Computed values

[r2SCAN+rVV10] ZrMnSe4 (C2/m): unit cell volume (Z = 2) = 281.4 Å³
[LAK] Cd2OTe (I-42d): unit cell volume = 401.4 Å³, number of atoms in the cell = 16
[DFT-r2SCAN] ScFe2 (Imma): unit cell volume = 187.0 Å³, number of formula units Z = 4, volume per atom = 15.58 Å³
[DFT-PBEsol] Fe2Co (Fd-3m): unit cell volume = 264.5 Å³, number of atoms in the cell = 24